First-principles data

[PBEsol+DMFT] tetragonal C4Mo3Zr [I4/mmm, tetragonal]: electronic heat capacity coefficient γ = 11.680 mJ/(mol K²)
[PBEsol+DMFT] tetragonal C4Cr4Sc [I4/m, tetragonal]: electronic heat capacity coefficient γ = 21.708 mJ/(mol K²)
[PBEsol+DMFT] TiRh2Li [P4/mmm]: electronic heat capacity coefficient γ = 4.380 mJ/(mol K²)
[PBEsol+DMFT] orthorhombic ordered Mn2Ga0.5Al0.5 [Cmmm, orthorhombic]: electronic heat capacity coefficient γ = 12.066 mJ/(mol K²)
[PBEsol+DMFT] tetragonal Ba4F4Ir3RhSb4 [I-42m, tetragonal]: electronic heat capacity coefficient γ = 17.89 mJ/(mol K²)
[PBEsol+DMFT] Sc2OsPd [P4/mmm], on the lattice of Sc2OsNi: electronic heat capacity coefficient γ = 2.380 mJ/(mol K²)
[PBEsol+DMFT] Ru3Co3Ni2Al4 [P2/m], (100) surface, 6.1 Å film: electronic heat capacity coefficient γ = 88.24 mJ/(mol K²)
[PBEsol+DMFT] tetragonal Ca2LaNi [P4mm, tetragonal]: electronic heat capacity coefficient γ = 8.960 mJ/(mol K²)
[PBEsol+DMFT] orthorhombic CuPb2S3 [Immm, orthorhombic]: electronic heat capacity coefficient γ = 2.784 mJ/(mol K²)
[PBEsol+DMFT] TiZn2 [P-62m], on the lattice of ScZn2: electronic heat capacity coefficient γ = 7.206 mJ/(mol K²)
[PBEsol+DMFT] TiVSn2S8 [P2/m], +2% biaxial strain in the (001) plane, other dimensions held: electronic heat capacity coefficient γ = 33.34 mJ/(mol K²)
[PBEsol+DMFT] cubic CrIr3 [Pm-3m, cubic]: electronic heat capacity coefficient γ = 16.192 mJ/(mol K²)
[PBEsol+DMFT] CsRu2As2 [I4/mmm]: electronic heat capacity coefficient γ = 9.740 mJ/(mol K²)
[PBEsol+DMFT] tetragonal C4NbTa2W [P4mm, tetragonal], (110) surface, film thickness 4.4 Å: electronic heat capacity coefficient γ = 7.704 mJ/(mol K²)
[PBEsol+DMFT] cubic MoTa [Fd-3m, cubic]: electronic heat capacity coefficient γ = 3.700 mJ/(mol K²)
[PBEsol+DMFT] orthorhombic Si4TaTi [Amm2, orthorhombic]: electronic heat capacity coefficient γ = 6.774 mJ/(mol K²)